Simulation summary

Formula, Symmetry, Theory, Result
α-LiBO₂, -, r2SCAN, unit cell volume 147.4 Å³; number of atoms in the cell 16
CsRbPdH4, I-4m2, PBEsol, unit cell volume 312.8 Å³; number of formula units Z 2; volume per atom 22.34 Å³
Ag₃Zn, P6₃/mmc, r2SCAN, unit cell volume 131.6 Å³; number of atoms in the cell 8
In₆P₅Sb, P3m1, PBEsol, unit cell volume (Z = 1) 321.6 Å³
ordered Y₂In₂Al₀.₅Ga₀.₅N₅, P2/m, SevenNet-0+D3(BJ) (machine-learned potential), unit cell volume 252.0 Å³; number of atoms in the cell 20; volume per atom 12.60 Å³
LuGaAlN₃, Imm2, MACE-MPA-0 (machine-learned potential), unit cell volume 126.6 Å³; number of atoms in the cell 12
beta-InSe, -, revPBE+D3(BJ), unit cell volume (Z = 4) 232.2 Å³
Ba₂Y₂S₅, Ima2, PET-OMAD-S (machine-learned potential), unit cell volume 1062 Å³; number of formula units Z 4